FeB-type hafnium monosilicide by DFT-PBEsol => unit cell volume (8 atoms) 133.4 Å³
tetragonal Ba₂CoNaN (P4/mmm) by DFT (r2SCAN) => unit cell volume (Z = 1) 126.0 Å³
trigonal trimagnesium diarsenide by DFT (r2SCAN) => unit cell volume 105.4 Å³, number of atoms in the cell 5
cubic ordered Mg₀.₇₅Cd₀.₂₅Te (P4̄3m) by DFT-PBEsol => unit cell volume 268.4 Å³, number of atoms in the cell 8
orthorhombic SnHfO₄ (Cmmm) by DFT (LDA) => unit cell volume (12 atoms) 145.9 Å³
orthorhombic Li₂SnTeO₆ (Pnn2) by r2SCAN+rVV10 => unit cell volume (Z = 2) 216.0 Å³, volume per atom 10.80 Å³
B19 WIr by vdW-DF3-opt1 => unit cell volume (Z = 2) 59.43 Å³
orthorhombic MgNiO₂ (Pmmm) by rigid-ion Morse (force field) => unit cell volume 37.42 Å³, number of formula units Z 1
monoclinic LaLuY₂O₆ (Pm) by DFT-PBEsol => unit cell volume 137.5 Å³, number of atoms in the cell 10, volume per atom 13.75 Å³
cubic Li₂PbSi (F4̄3m) by DFT-PBEsol => unit cell volume (16 atoms) 319.2 Å³, volume per atom 19.95 Å³
β-elemental tin (I4₁/amd) by DFT (r2SCAN) => unit cell volume (4 atoms) 110.3 Å³
rhombohedral LaNiO₃ (R3̄c) by DFT-PBEsol => unit cell volume (hexagonal axes) 328.2 Å³, number of atoms in the cell 30
cubic Hf₃SiC (Pm3̄m) by MACE-MPA-0 (machine-learned potential) => unit cell volume 86.63 Å³, number of atoms in the cell 5
rutile vanadium(IV) oxide by DFT-PBEsol => unit cell volume 58.40 Å³, number of atoms in the cell 6, volume per atom 9.733 Å³
tetragonal Cu₂SiSe₄ (I4̄2m) by DFT (r2SCAN) => unit cell volume (14 atoms) 308.8 Å³
hexagonal AuAg (P6̄m2) by DFT-PBEsol => unit cell volume (Z = 1) 33.59 Å³